NiHf₈Te₆ in Pmmn was studied in DFT-r2SCAN, where its energy above hull equals 11 meV/atom, its cohesive energy equals 5.33 eV/atom, its density equals 10.01 g/cm³ and its formation energy with spin-orbit coupling equals -0.716 eV/atom. Within r2SCAN+U+rVV10, Ni2Ge(BO3)2 in R-3 (remark: has imaginary modes; without LO-TO splitting) is found to have a highest zone-center phonon frequency of 1181 cm-1.